Crystal; Symmetry; Method; Density of states at the Fermi level with spin-orbit coupling [per eV per atom]
U2Fe3IrP4; P-4m2; r2SCAN; 0.58